Computed values

crystal  space group  case  functional  remark  result
I4/mmm In(110) on I41/a CaWO4(001), fit 2  -  -  r2SCAN+rVV10 with HSE06 band edges  this method failed a lab check: a barrier's change between two metals on one substrate  electron barrier 0.797 eV; hole barrier 4.78 eV
CGe6Zr10  P-31m, no. 162  -  r2SCAN  -  plasma energy (a) 1.8 eV; plasma energy (c) 3.2 eV
V3W  Cmcm, no. 63  -  r2SCAN  -  electrons per atom (filled shells, V 3d) 3.9; band centre from the Fermi level (filled shells, V 3d) -1.50 eV; electrons per atom (filled shells, W 5d) 5.1; band centre from the Fermi level (filled shells, W 5d) -2.19 eV
CaInP  P3m1, no. 156  -  r2SCAN + SOC  -  valence spin splitting 0.00 meV; valence spin splitting coefficient α 0.12 eV Å; conduction spin splitting 34 meV
BaCaMgPSb  Cmc21, no. 36  -  r2SCAN+rVV10  -  mean electron effective mass 0.37 electron masses
BaO3Sr2  P-3m1, no. 164  N replacing O, Wyckoff 2d, x = 1/3, y = 2/3, z = 0.82  r2SCAN with HSE06 band edges  further charges may be stable  zero phonon line (hole capture at charge -1) 2.53 eV; relaxation energy (hole capture at charge -1) 0.82 eV; mean phonon energy (hole capture at charge -1) 36 meV; lower bound on the Huang Rhys factor (hole capture at charge -1) 22.6; classical barrier to nonradiative capture (hole capture at charge -1) 0.89 eV; emission peak if radiative (hole capture at charge -1) 1.71 eV
BaCl8Fe2Tl  C2/m, no. 12  -  r2SCAN+U+rVV10  -  formation energy -1.5 eV per atom
Ca3Cu3Zn  C2/m, no. 12  -  r2SCAN  -  states at the Fermi level per eV per atom of its element (Ca 3d) 0.48; states at the Fermi level per eV per atom of its element (Cu 3d) 0.058; states at the Fermi level per eV per atom of its element (Zn 3d) 0.006
BiFO2Sr  P21/m, no. 11  -  r2SCAN  -  bulk over shear modulus 2.08; longitudinal sound speed 3.39 km/s; transverse sound speed 1.84 km/s; mean sound speed 2.05 km/s; Debye temperature 229 K; minimum lattice thermal conductivity 0.55 W/(m K)
B-type Lu2O3  -  at 300 kelvin  r2SCAN  -  frequency below which heat is carried (50%) 52 cm-1; frequency below which heat is carried (90%) 166 cm-1
Zr2MoAu  Fm-3m  -  PBEsol  -  lowest optical phonon at the zone centre (negative if imaginary) 125.6 cm⁻¹
Ti5Al2C3  R-3m  -  r2SCAN  -  resistivity at 300 K (a) 11 μΩ cm; resistivity at 300 K (c) 79 μΩ cm
BaMo2O14P4  C2/c, no. 15  at 600 kelvin  r2SCAN+U  -  lattice thermal conductivity 1.1 W/(m K); isotopically pure lattice thermal conductivity 1.1 W/(m K); lattice thermal conductivity in 100 nm grains 1.0 W/(m K); lattice thermal diffusivity 0.40 mm²/s; isochoric heat capacity 2.68 MJ/(m³ K); heat capacity weighted anharmonic linewidth percent of frequency 5.7
Mg5VO6  C2/m  -  r2SCAN+U  -  mean Bader basin volume (Mg) 4.5 Å³; mean Bader basin volume (V) 9.5 Å³; mean Bader basin volume (O) 13.6 Å³
Sr2PdO4  Cmmm  -  HSE06  -  mean electron effective mass 1.58 electron masses
Nb2WMn  P4/mmm  -  r2SCAN  -  field gradient Vzz (Nb) -4.74 ×10²¹ V/m²; field gradient's asymmetry (Nb) 0.53; quadrupole coupling size (Nb) 36.7 MHz; highest NQR line (Nb) 5.97 MHz; field gradient Vzz (W) -17.0 ×10²¹ V/m²; field gradient's asymmetry (W) 0.00
beta-SO3  P21/c  (10-1) surface  r2SCAN+rVV10  -  surface energy 0.1 J/m²
Hf2Ni3Si  P63/mmc, no. 194  -  r2SCAN  metallic, and in good metals electrons carry most of the heat  bulk over shear modulus 1.92; longitudinal sound speed 5.35 km/s; transverse sound speed 2.96 km/s; mean sound speed 3.30 km/s; Debye temperature 411 K; minimum lattice thermal conductivity 1.1 W/(m K)
In6SnSr  Cmmm, no. 65  -  r2SCAN  -  formation energy -0.2 eV per atom
NdPSe4  P-1, no. 2  -  r2SCAN+rVV10  -  mean electron effective mass 0.87 electron masses
BiO4Te  C2, no. 5  -  r2SCAN  -  gap slope with pressure 23.8 meV/GPa; theoretical gap slope with log volume -1.89 eV; theoretical least direct gap slope with log volume -0.96 eV; hydrostatic bulk modulus 79.5 GPa
Pa2Ni3ZnGe4  P-4m2  Ge 3d core level, reference: germanium, in space group 227  r2SCAN  -  binding energy from the Fermi level 28.79 eV; binding energy shift -0.57 eV; initial state part of the shift -0.29 eV; screening part of the shift -0.28 eV
F6Ga2Mn  C2/c, no. 15  -  r2SCAN+U  -  mean electron effective mass 0.87 electron masses
LaO3Y(011) surface  Ibca, no. 73  top layer O, then Y, from the bulk band edges  r2SCAN  -  surface ionization energy 4.8 eV
CsKH2I4  I422  at 0.5 GPa  LDA  -  lowest optical phonon at the zone centre (negative if imaginary) 15.26 cm⁻¹
F8MoRa2  C2/m, no. 12  -  r2SCAN+U shifted to the HSE06 gap  -  refractive index at long wavelengths 1.54; electronic permittivity 2.38; refractive index at 589 nm 1.56; birefringence at long wavelengths 0.043; birefringence at 589 nm 0.048; onset of direct absorption at 1 per μm 5.54 eV
AgSe2Y  P212121, no. 19  -  r2SCAN  -  mean electron effective mass 0.98 electron masses
FeO7P2Zn  P1, no. 1  -  PBEsol  -  volume 11 Å³ per atom
As2CdGeRb  P-1, no. 2  -  an optimally tuned hybrid (PBE-based)  -  tuned share of exact exchange at short range 22.9 %; spread of the Wannier function that it's tuned on 4.25 Å²
AgIrTe2  R-3m, no. 166  -  r2SCAN+rVV10  -  nearest neighbours (Ag–Te) 2.65 Å; nearest neighbours (Ir–Te) 2.65 Å
RbSc(CO3)2  C2/c  -  HSE06  -  theoretical band gap 5.7 eV
YGe2  Cmmm  (110) surface, ending in half a plane of Ge over Ge and Ge  r2SCAN  -  tensile surface stress averaged over directions 0.8 N/m